{"formula": "cubic ordered Mg0.75Zn0.25Se", "sg": "P-43m", "xc": "r2SCAN meta-GGA", "⟨ε_static⟩": 7.3, "average polar optical phonon energy ħω_po [meV]": 38, "average phonon energy [meV]": 23}
{"formula": "Ag2SiS3", "sg": "P21/c", "xc": "r2SCAN meta-GGA", "⟨ε_static⟩": 10.4, "average polar optical phonon energy ħω_po [meV]": 18, "average phonon energy [meV]": 26}
{"formula": "BN", "sg": "F-43m", "xc": "r2SCAN meta-GGA", "⟨ε_static⟩": 6.9, "average polar optical phonon energy ħω_po [meV]": 162, "average phonon energy [meV]": 107, "experimental value": "static permittivity 7.1 (cubic, 300 K, IR reflectivity)"}
{"formula": "orthorhombic Ca2TiO4", "sg": "Pnma", "xc": "r2SCAN meta-GGA", "⟨ε_static⟩": 8.3, "average polar optical phonon energy ħω_po [meV]": 69, "average phonon energy [meV]": 44}